crystal & space group & system & functional & result \\
\hline
strontium manganese oxide Sr6Mn5O15 & R32 & at 300 K & r²SCAN+U & cubic anharmonic force as a percentage of the harmonic force at classical thermal displacements 14; 4ph percentage of the scattering rate of heat-carrying modes 16; tunnelling contribution as a percentage of thermal conductivity 32 \\
barium magnesium antimonide Ba3Mg2Sb4 & C2/m & at 600 K & r²SCAN+rVV10 & cubic anharmonic force as a percentage of the harmonic force at classical thermal displacements 29; 4ph percentage of the scattering rate of heat-carrying modes 18; tunnelling contribution as a percentage of thermal conductivity 11 \\
Mn2CrSe3S & Cm & at 300 K & r²SCAN & cubic anharmonic force as a percentage of the harmonic force at classical thermal displacements 21; 4ph percentage of the scattering rate of heat-carrying modes 6; tunnelling contribution as a percentage of thermal conductivity 9 \\
barium palladium sulfide BaPdS2 & Cmcm & at 300 K & r²SCAN+rVV10 & cubic anharmonic force as a percentage of the harmonic force at classical thermal displacements 21; 4ph percentage of the scattering rate of heat-carrying modes 18; tunnelling contribution as a percentage of thermal conductivity 5 \\
wurtzite-stannite Cu2CdSiS4 & - & at 600 K & r²SCAN & cubic anharmonic force as a percentage of the harmonic force at classical thermal displacements 29; 4ph percentage of the scattering rate of heat-carrying modes 23; tunnelling contribution as a percentage of thermal conductivity 11 \\
cesium uranyl chloride (Cs2UO2Cl4) & C2/m & at 300 K & r²SCAN+rVV10 & cubic anharmonic force as a percentage of the harmonic force at classical thermal displacements 20 \\
barium platinum sulfide BaPt2S4 & P2_1/m & at 600 K & r²SCAN & cubic anharmonic force as a percentage of the harmonic force at classical thermal displacements 23; 4ph percentage of the scattering rate of heat-carrying modes 16; tunnelling contribution as a percentage of thermal conductivity 10 \\
manganese tin telluride MnSn2Te4 & C2/m & at 300 K & r²SCAN+rVV10 & cubic anharmonic force as a percentage of the harmonic force at classical thermal displacements 25; 4ph percentage of the scattering rate of heat-carrying modes 9; tunnelling contribution as a percentage of thermal conductivity 9 \\
strontium samarium rhodium oxide Sr3SmRhO6 & R-3c & at 300 K & r²SCAN & cubic anharmonic force as a percentage of the harmonic force at classical thermal displacements 15; 4ph percentage of the scattering rate of heat-carrying modes 5; tunnelling contribution as a percentage of thermal conductivity 9 \\
rubidium gadolinium copper sulfide RbGd2CuS4 & Cmcm & at 300 K & r²SCAN & cubic anharmonic force as a percentage of the harmonic force at classical thermal displacements 20; 4ph percentage of the scattering rate of heat-carrying modes 12; tunnelling contribution as a percentage of thermal conductivity 5 \\
BaLaAlO4 & P212121 & at 600 K & r²SCAN & cubic anharmonic force as a percentage of the harmonic force at classical thermal displacements 22; 4ph percentage of the scattering rate of heat-carrying modes 12; tunnelling contribution as a percentage of thermal conductivity 39 \\
BaBe2(BO3)2 & Fddd & at 600 K & r²SCAN & cubic anharmonic force as a percentage of the harmonic force at classical thermal displacements 18; 4ph percentage of the scattering rate of heat-carrying modes 21; tunnelling contribution as a percentage of thermal conductivity 32 \\